| crystal | space group | method | result |
|---|---|---|---|
| Ca2TlGaN2 | No. 99 | PBEsol | cell volume V (6 atoms) 102.5 Å³; volume per atom 17.09 Å³ |
| PdNiSn8 | C222 | MACE-MPA-0 (machine-learned potential) | unit-cell volume 479.0 Å³; number of atoms in the cell 20 |
| MgCa | No. 221 | r2SCAN | cell volume 62.73 Å³; number of atoms in the cell 2 |
| CrAu3 | No. 221 | r2SCAN | cell volume 68.39 Å³; number of atoms in the cell 4; volume per atom 17.10 Å³ |
| Sr2CoIrIn4 | No. 38 | HSEsol | cell volume V (Z = 2) 365.9 Å³ |
| Cd5OS4 | No. 119 | HSE06 | conventional cell volume 465.2 Å³; number of atoms in the cell 20 |
| Ba5Mg4Au4 | C2/m | r2SCAN | unit cell volume 904.8 Å³; number of formula units Z 2 |
| Ni5Al4As | No. 123 | r2SCAN | unit cell volume (Z = 1) 120.5 Å³ |